Calculated properties

orthorhombic YCuSnSe2S [Cmcm, no. 63], hole transport
functional: r2SCAN + spin-orbit coupling
Seebeck coefficient at 900 K (doping 1e+18 per cm³): 740 μV/K
Seebeck coefficient at 900 K (doping 1e+19 per cm³): 548 μV/K
Seebeck coefficient at 900 K (doping 1e+20 per cm³): 354 μV/K
Seebeck coefficient at 900 K (doping 1e+21 per cm³): 174 μV/K

orthorhombic ordered Mg0.25Cd0.75O [Cmmm, no. 65], hole transport
functional: r2SCAN + spin-orbit coupling
remark: The undoped crystal's own electrons and holes change the coefficient by 10 μV/K or more up to 10¹⁸ per cm³ at 600 K and up to 10¹⁹ at 900 K, and the second set's often at heavier doping and lower temperature too. Those values, of which some even have their sign reversed, hang on the gap, and on giving electrons and holes the same relaxation time. r2SCAN usually makes a gap too narrow. HSE06 gives these bands a gap of 1.33 eV
Seebeck coefficient at 900 K (doping 1e+18 per cm³): -87 μV/K
Seebeck coefficient at 900 K (doping 1e+19 per cm³): 260 μV/K
Seebeck coefficient at 900 K (doping 1e+20 per cm³): 416 μV/K
Seebeck coefficient at 900 K (doping 1e+21 per cm³): 228 μV/K

cubic zinc hexafluorozirconate, free carriers (electrons)
functional: HSE06 + spin-orbit coupling
remark: The electrons are so heavy that they may hop rather than move in bands, which the calculation assumes
Seebeck coefficient at 900 K (doping 1e+18 per cm³): -933 μV/K
Seebeck coefficient at 900 K (doping 1e+19 per cm³): -735 μV/K
Seebeck coefficient at 900 K (doping 1e+20 per cm³): -537 μV/K
Seebeck coefficient at 900 K (doping 1e+21 per cm³): -338 μV/K

tetragonal Ga4GeSb2Se [I-42m, no. 121], free carriers (electrons)
functional: r2SCAN + spin-orbit coupling
remark: The undoped crystal's own electrons and holes change the coefficient by 10 μV/K or more up to 10¹⁸ per cm³ at 600 K and up to 10¹⁹ at 900 K, and the second set's often at heavier doping and lower temperature too. Those values hang on the gap, and on giving electrons and holes the same relaxation time. r2SCAN usually makes a gap too narrow. HSE06 gives these bands a gap of 0.58 eV
Seebeck coefficient at 900 K (doping 1e+18 per cm³): -141 μV/K
Seebeck coefficient at 900 K (doping 1e+19 per cm³): -212 μV/K
Seebeck coefficient at 900 K (doping 1e+20 per cm³): -129 μV/K